rev-vdW-DF2 predicts that cadmium indium sulfide (CdIn2S4) (space group Fd-3m) has a cell volume V of 1309 Å³ and a number of atoms in the cell of 56.
PBEsol predicts that TaRh intermetallic (space group R-3m) has a unit cell volume (hexagonal axes) of 93.39 Å³ and a number of atoms in the cell of 6.